First-principles data

r2SCAN+rVV10 predicts that orthorhombic Na₃LiP₂O₇ in C222₁, no. 20 has a volume of the unit cell (Z = 4) of 595.9 Å³ and a volume per atom of 11.46 Å³.
r2SCAN+rVV10 gives cubic Sr₄Bi₃I in Im3̄m, no. 229 a volume of the unit cell of 560.0 Å³ and a number of formula units Z of 2.
r²SCAN predicts that hexagonal Sc₆CuTe₂ in P6̄2m, no. 189 has a volume of the unit cell of 197.4 Å³ and a number of formula units Z of 1.
PBE+D3(BJ) predicts that tetragonal rutile tin(IV) oxide has a volume of the unit cell (Z = 2) of 75.60 Å³.
PBEsol predicts that AuSbSe2 in P3m1 has a volume of the unit cell (Z = 1) of 113.9 Å³.
PBEsol gives monoclinic ordered Sn₀.₀₆₂₅Si₀.₂₅Ge₀.₆₈₇₅ in Pm, no. 6 a volume of the unit cell of 362.4 Å³, a number of atoms in the cell of 16 and a volume per atom of 22.65 Å³.
PBEsol gives Fe2InSe2 in I4/mmm a volume of the unit cell of 189.4 Å³, a number of formula units Z of 2 and a volume per atom of 18.94 Å³.
r²SCAN gives RbBaAs in F-43m a volume of the unit cell (Z = 4) of 503.5 Å³.
r²SCAN predicts that tetragonal Ti₂MnSi₂ in P4/mbm, no. 127 has a volume of the unit cell of 145.0 Å³ and a number of formula units Z of 2.
PET-MAD-S 1.6 (machine-learned potential) predicts that orthorhombic Mg₃Al in Fmmm, no. 69 has a volume of the unit cell of 329.5 Å³ and a number of atoms in the cell of 16.
PBE gives orthorhombic Ba₂TiSnO₆ in Pmm2, no. 25 a volume of the unit cell of 139.6 Å³, a number of formula units Z of 1 and a volume per atom of 13.96 Å³.
vdW-DF-cx gives monoclinic Hf₈SnTe₇Se₃₂ in C2/m, no. 12 a volume of the unit cell of 2489 Å³ and a number of atoms in the cell of 96.
r²SCAN predicts that tetragonal trisilver arsenide in I4/mmm, no. 139 has a volume of the unit cell (Z = 2) of 142.6 Å³.
EAM (force field) predicts that orthorhombic Au₅Al in Cmmm, no. 65 has a volume of the unit cell of 203.9 Å³ and a number of atoms in the cell of 12.
r²SCAN predicts that triclinic PtSc₆Cl₁₀ in P1̄, no. 2 has a volume of the unit cell (Z = 1) of 410.7 Å³.
PBEsol predicts that rhombohedral Be₃CdSe₂Te₂ in R3m, no. 160 has a volume of the unit cell (hexagonal axes, Z = 3) of 530.3 Å³.
PET-OMat-S (machine-learned potential) gives rhombohedral Mo₂CSi in R3̄m, no. 166 a volume of the unit cell (hexagonal axes) of 155.2 Å³ and a number of formula units Z of 3.
WC gives tetragonal CaSnS₂ in P4/mmm, no. 123 a volume of the unit cell of 92.56 Å³, a number of formula units Z of 1 and a volume per atom of 23.14 Å³.
PBE+U gives SrMn4O8 in I4/m a volume of the unit cell of 290.7 Å³ and a number of formula units Z of 2.
r²SCAN gives YScV2O8 in I-4 a volume of the unit cell of 266.5 Å³, a number of formula units Z of 2 and a volume per atom of 11.10 Å³.
PET-MAD-S 1.6 (machine-learned potential) gives trigonal CaScPt₂Ga₂ in P3̄m1, no. 164 a volume of the unit cell (Z = 1) of 115.4 Å³.
r²SCAN gives Na2Tl5Ag3Mg2Hg2S14 in C222 a volume of the unit cell of 1447 Å³ and a number of formula units Z of 2.
r2SCAN+rVV10 gives Zn2InCrS5 in I4122 a volume of the unit cell of 2838 Å³, a number of atoms in the cell of 144 and a volume per atom of 19.71 Å³.
PBEsol predicts that monoclinic Cu₃Pd₃In₂SnSb in Pm, no. 6 has a volume of the unit cell (10 atoms) of 175.5 Å³.